DFT results

## Ba2Zn3InAl4 (space group P-4m2)
r2SCAN results
remark: metallic, and in good metals electrons carry most of the heat
B/G ratio: 1.43
speed of longitudinal sound waves: 4.51 km/s
transverse acoustic velocity: 2.71 km/s
average speed of sound: 3.00 km/s
Debye temp.: 313 K
amorphous limit of the lattice thermal conductivity: 0.68 W m⁻¹ K⁻¹

## CdZnSe2 (space group Pnma)
r2SCAN+rVV10 results
mean atomic volume: 24.3 A^3/atom